Computed values

Compound; Symmetry; Theory; Result
IrMnSi; Pnma, orthorhombic; r2SCAN; magnetic moment 0.00 μB per formula unit
Na4S4Si; P-43m, cubic; PBE; magnetic moment 0.00 μB/formula unit
BeO; Pm-3n, cubic; r2SCAN; net magnetic moment 0.00 μB/formula unit
BeCu; P213, cubic; r2SCAN; total spin moment 0.00 μB per formula unit
tetrataenite (FeNi); -; PBEsol; total magnetic moment 3.20 μB/formula unit
SrHfO3; Pnma; r2SCAN; magnetic moment 0.00 μB/formula unit
Li4Ni2Pt3Ge; R-3m; r2SCAN; net moment 0.00 μB/formula unit
SbSe3Sn; R3m, rhombohedral; r2SCAN+rVV10; magnetic moment per formula unit 0.00 μB
Ba2BiGe2; P21/c, monoclinic; r2SCAN; total spin moment per formula unit 0.00 μB
Be2GeP4Sn; I-4, tetragonal; r2SCAN+rVV10; M_tot per f.u. 0.00 Bohr magnetons
Hg2S3Zn; Cmc21, orthorhombic; r2SCAN+rVV10; net magnetic moment 0.00 μB per formula unit
Ba3O5V; P4/ncc, tetragonal; r2SCAN+U; magnetic moment 0.00 μB/formula unit
ReS2Se2V; P3m1, trigonal; PBE+D3(BJ); M_tot per f.u. 0.49 Bohr magnetons
LaFeCuC; P4/nmm; r2SCAN; magnetic moment 0.00 μB per formula unit
GeSbTi; Pnma, orthorhombic; r2SCAN; net magnetic moment 0.00 μB/formula unit
Cl4GaTe3; P1, triclinic; r2SCAN+rVV10; magnetic moment 0.00 μB/formula unit